Simulation summary

With DFT (PBE), we obtain for Gd2Cu7 [Cmcm] a net moment of 0.00 μB/formula unit.